Simulation summary

Crystal, Symmetry, System, measured, Method, Remark, Result
CoRu₃WSi₅, P4mm, -, -, HSE12s, -, N(E) within ~0.2 eV of EF 0.378 states/eV per atom
LaNiGa2Al4, P4/mmm, -, -, DFT (r2SCAN), -, λ at the reflectance dip 620 nm; reflectivity at the bottom of the spectral dip 51 %
ZnNiCe, P6̄2m, -, -, DFT (r2SCAN), -, formation energy -0.37 eV per atom
SrLi₂SiO₄, P3₁21, -, -, DFT (r2SCAN), without LO-TO splitting, maximum zone-center phonon frequency (no LO-TO splitting) 965 cm^-1
Al₅Mg, P1, -, -, DFT (r2SCAN), -, C11 122 GPa; C12 48.3 GPa; C13 54.5 GPa; C22 113 GPa; C23 62.6 GPa; C33 115 GPa
chalcopyrite AlGaN₂, -, vacant nitrogen site, -, r2SCAN with HSE06 band edges, -, transition level ε(3+/2+) measured from the VBM 0.51 eV; transition level ε(3+/2+) measured down from the CBM 3.72 eV; transition level ε(2+/1+) measured from the VBM 0.69 eV; transition level ε(2+/1+) measured down from the CBM 3.54 eV; transition level ε(1+/0) measured from the VBM 3.48 eV; transition level ε(1+/0) measured down from the CBM 0.75 eV
Sr2MgWO6, I4/m, -, -, DFT (r2SCAN), -, high-frequency dielectric constant ε∞ 4.05; vibrational part of the static dielectric constant 16.9; index of refraction 2.01; optical birefringence 0.011; normal-incidence reflectance below the band gap 0.113; αel 14.9 Å³ per formula unit
Cu₂SiSe₃, Cc, "(010)-oriented surface, 5.8 Å film", -, hybrid DFT (HSE06), -, CBM depth below vacuum 5.43 eV
NpLa₃Sr₂N₆, C2/m, -, -, DFT (r2SCAN), -, E_above_hull 19 meV atom⁻¹; E_coh per atom 5.43 eV per atom; ρ 7.06 g/cm^3; DFT+SOC formation energy -1.397 eV per atom
AuRbH₂, R3̄m, -, -, hybrid DFT (HSE06), -, calculated smallest direct gap 4.313 eV
Cd₃HgO₄, Pmn2₁, conduction-band electrons, -, HSE06 with spin–orbit coupling, -, thermoelectric power (TEP) at 600 K with doping of 1e+18 per cubic centimetre -317 uV/K; thermoelectric power (TEP) at 600 K with doping of 1e+19 per cubic centimetre -145 uV/K; thermoelectric power (TEP) at 600 K with doping of 1e+20 per cubic centimetre -51 uV/K
ZnS, P3m1, -, "ZnS (phase not stated): refractive index = 2.356 (Ag-activated), electronic permittivity = 5.17; ZnS (wurtzite, P63mc): size of the birefringence = 0.004 (single crystal, at 1400 nm)", r2SCAN shifted to the HSE06 gap, -, refractive index extrapolated to infinite wavelength 2.28; high-frequency dielectric constant ε∞ 5.20; 589 nm refractive index 2.37; long-wavelength birefringence 0.006; birefringence Δn at 589 nm 0.007; Abbe value 20
NiBa₃Ge₂O₈, P3̄m1, -, -, r2SCAN+U shifted to the HSE06 gap, -, real part of the refractive index at 589 nm with the electric field perpendicular to c 1.87; c-axis refractive index at 589 nm 1.92
YInSc2Te2, P4mm, +0.8% biaxial strain in the (001) plane, -, DFT (r2SCAN), -, softest optical mode frequency at q = 0 (negative if unstable) 26.88 cm^-1
DyLi₃Sb₂, P3̄m1, "substitutional magnesium on the dysprosium site, in the growth that favours it most", -, r2SCAN with HSE06 band edges, -, energy of formation for net charge 0 with the electron chemical potential at the VBM 0.50 eV; energy of formation for net charge -1 with the electron chemical potential at the VBM 0.50 eV
AuLa₂Sb, P4/mmm, -, -, AM05, -, formation energy -0.86 eV per atom